At the HSE06+D3 level, GaAsHI (P3m1) shows a total spin moment of 0.00 μB/formula unit.
At the DFT-r2SCAN level, Li3IrPd (R-3m) shows a magnetic moment of 0.00 μB per formula unit.
At the DFT-r2SCAN level, LiCaPtBi (F-43m) shows a magnetic moment of 0.00 μB per formula unit.
At the MS2 level, Co2Cu (P-3m1) (remark: other calculations of this phase find no net moment) shows a magnetic moment per formula unit of 3.42 μB.
At the PBE+D3 level, CaCuP2O7 (P21/c) (remark: in its own antiferromagnetic order) shows a magnetic moment per formula unit of 0.00 μB.
At the r2SCAN50 level, SbCrF6 (R-3) (remark: another spin order may be lower) shows a net moment per formula unit of 3.00 μB.
At the DFT-r2SCAN level, TlAu(CN)4 (I41/a) shows a total magnetic moment of 0.00 μB per formula unit.
According to r2SCAN+rVV10, Cs2SbF5 (Cmcm) has a total spin moment of 0.00 μB per formula unit.
According to r2SCAN+rVV10, Nb2SnB (P63/mmc) has a magnetic moment per formula unit of 0.00 μB.
At the r2SCAN+rVV10 level, Na4Cr3UO14 (P-1) shows a magnetic moment per formula unit of 0.00 μB.
According to DFT-HSE06, wurtzite HgS (P63mc) has a magnetic moment of 0.00 μB per formula unit.
According to SCAN, SrLaAlGeO6 (R3) has a total spin moment of 0.00 μB per formula unit.
At the DFT-r2SCAN level, FeGa2Se4 (I-42m) (remark: other calculations of this phase find no net moment) shows a magnetic moment of 4.00 μB/formula unit.
At the r2SCAN+rVV10 level, Pb2InI5 (I4/mcm) shows a net magnetic moment of 0.00 μB/formula unit.
According to DFT-r2SCAN, SbVO4 (I-4m2) (remark: not the ground state) has a net moment of 2.00 μB/formula unit.
According to DFT-PBEsol, Ti3Co13 (P-6m2) (remark: another spin order may be lower) has a total spin moment of 14.34 μB per formula unit.